First-principles data

Au₂Ag₈Mg [C2/m]; r2SCAN; unit cell volume 382.1 Å³; number of formula units Z 2
Cd₂Rh₂B [Cmcm]; r2SCANh; cell volume (60 atoms) 859.8 Å³; volume per atom 14.33 Å³
Sn₄Fe₆ErGe₂ [P6/mmm]; r2SCAN; unit cell volume (13 atoms) 212.6 Å³
InRhTaLi [F4̄3m]; r2SCAN; volume of the conventional unit cell (16 atoms) 249.6 Å³
CaMg2Cd2 [I4/mmm]; HSE12s; unit-cell volume (10 atoms) 265.4 Å³; volume per atom 26.54 Å³
ZrOSe [P2₁3]; r2SCANh; unit-cell volume 198.6 Å³; number of formula units Z 4
RhGaCl₆ [P4₃32]; r2SCAN; volume of the unit cell (32 atoms) 962.6 Å³; volume per atom 30.08 Å³
ordered Pt₃Si₁.₅Ge₀.₅ [C2/m]; PBEsol; unit-cell volume (20 atoms) 304.0 Å³